{"formula": "Ni4P2Yb", "sg": "P42/mnm", "xc": "r²SCAN", "EFG V_zz (Ni) [×10²¹ V/m²]": -1.85, "Ni quadrupolar asymmetry parameter η_Q": 0.40, "magnitude of C_Q(Ni) [MHz]": 7.26, "highest Ni NQR frequency [MHz]": 3.72, "EFG V_zz (P) [×10²¹ V/m²]": 2.14, "P quadrupolar asymmetry parameter η_Q": 0.64}
{"formula": "Rh5Sc2Te", "sg": "Pbam", "xc": "r²SCAN", "EFG V_zz (Sc) [×10²¹ V/m²]": -1.63, "Sc quadrupolar asymmetry parameter η_Q": 0.38, "magnitude of C_Q(Sc) [MHz]": 8.66, "highest Sc NQR frequency [MHz]": 1.83, "EFG V_zz (Te) [×10²¹ V/m²]": 9.51, "Te quadrupolar asymmetry parameter η_Q": 0.50}
{"formula": "Ni3Pt", "sg": "P63/mmc", "xc": "r²SCAN", "EFG V_zz (Ni) [×10²¹ V/m²]": -2.12, "Ni quadrupolar asymmetry parameter η_Q": 0.46, "magnitude of C_Q(Ni) [MHz]": 8.29, "highest Ni NQR frequency [MHz]": 4.29}
{"formula": "Ca2N6NpY3", "sg": "C2/m", "xc": "r²SCAN", "EFG V_zz (Ca) [×10²¹ V/m²]": -1.03, "Ca quadrupolar asymmetry parameter η_Q": 0.29, "magnitude of C_Q(Ca) [MHz]": 1.01, "highest Ca NQR frequency [MHz]": 0.215}